First-principles data

With DFT (r2SCAN), we obtain for PdW on amorphous ZrO2 (remark: a learned potential made the glass) a metal work function after separation from the dielectric of 4.42 eV and a work of separation with slabs frozen at the interface geometry of 1.73 J/m^2.